We ran HSE06+SOC on Cu2CdGeTe2Se2 [C2] and found that its S (undoped, τ ∝ 1/DOS, 600 K) is -578 μV K⁻¹ and its S (undoped, τ ∝ 1/DOS, 900 K) is -381 μV K⁻¹.
We ran HSE06+SOC on K2Pb2O3 [No. 199] and found that its S (undoped, τ ∝ 1/DOS, 900 K) is 623 μV K⁻¹.